Crystal & Space group & Functional & E$_{hull}$ [meV/atom] & Cohesive energy of the solid [eV per atom] & N(E$_{F}$) [per eV per atom] & γ$_{bare}$ [mJ/(mol K²)] & ρ$_{calc}$ [g/cm3] \\
\hline
LaBaB$_{12}$ & Fm$\bar{3}$m & r2SCAN & 1 & 6.30 & 0.07 & 2.4 & 4.54 \\